DFT results

Formula & Symmetry & System & Method & Remark & Result \\
\hline
Ge6Si3Sn & No. 8 & strained +2.25% in shear between [010] and [100] & HSE06 hybrid DFT & without LO-TO splitting & highest optical phonon frequency at Γ 406 cm^-1 \\
MgHgO2 & R-3m & electrons & HSE06 with spin–orbit coupling & - & S (300 K, doping 1e+18 cm⁻³) -570 μV K⁻¹; S (300 K, doping 1e+19 cm⁻³) -372 μV K⁻¹; S (300 K, doping 1e+20 cm⁻³) -181 μV K⁻¹; S (300 K, doping 1e+21 cm⁻³) -45 μV K⁻¹ \\
C51S & R3 & - & HSE06 hybrid DFT & - & atomic volume 5.8 Å³ per atom \\
Mo9Se11 & Cmcm & - & r2SCAN meta-GGA & has imaginary modes; without LO-TO splitting & highest optical phonon frequency at Γ 305 cm^-1 \\
CaGa2Mg2 & No. 139 & - & r2SCAN meta-GGA & - & volume-normalised absorption cross-section of a small spherical particle in water over 400–700 nm 20 μm²/μm³; volume-normalised absorption cross-section of a small spherical particle in water over 700–1350 nm 5.4 μm²/μm³ \\
C34H42Cl2N2 & No. 2 & - & r2SCAN+rVV10 & - & Vzz(N) -10.6 ×10²¹ V/m²; (Vxx − Vyy)/Vzz at the N site 0.18; magnitude of the N quadrupole coupling constant 5.22 MHz; highest N NQR frequency 4.15 MHz; Vzz(Cl) 34.7 ×10²¹ V/m²; (Vxx − Vyy)/Vzz at the Cl site 0.11 \\
Tl4OSe & P21/m & - & r2SCAN+rVV10 & - & Vzz(O) -0.82 ×10²¹ V/m²; (Vxx − Vyy)/Vzz at the O site 0.47; magnitude of the O quadrupole coupling constant 0.505 MHz; highest O NQR frequency 0.146 MHz; Vzz(Se) 2.75 ×10²¹ V/m²; (Vxx − Vyy)/Vzz at the Se site 0.90 \\
Ga2Mg5Sr & No. 71 & - & r2SCAN meta-GGA & - & mean atoms-in-molecules (AIM) basin volume for Sr 22.5 Å^3; mean atoms-in-molecules (AIM) basin volume for Mg 12.7 Å^3; mean atoms-in-molecules (AIM) basin volume for Ga 53.2 Å^3 \\